Bi2Au2Na3K (space group Pm); HSE; calculated minimum direct energy gap 0.95 eV; calculated band gap including spin-orbit coupling 0.45 eV; calculated min. direct gap (incl. SOC) 0.71 eV
PuK2F7 (space group C2/c); r²SCAN+U; calculated minimum direct energy gap 1.76 eV; calculated band gap including spin-orbit coupling 1.51 eV
PdSeBr2 (space group P-1); HSE; calculated minimum direct energy gap 1.91 eV; calculated band gap including spin-orbit coupling 1.79 eV
Rb2Ce2Se5 (space group Cmce); r²SCAN+rVV10; calculated minimum direct energy gap 0.51 eV
C13H10O5 (space group P-1); HSE; calculated minimum direct energy gap 3.85 eV; calculated band gap including spin-orbit coupling 3.85 eV
AmNaRb2Br6 (space group Fm-3m); HSE; calculated minimum direct energy gap 2.64 eV
Ru3Ba4PoO12 (space group C2/m); HSE; calculated minimum direct energy gap 1.56 eV
hausmannite (trimanganese tetraoxide); GGA-PBEsol; calculated minimum direct energy gap 0.74 eV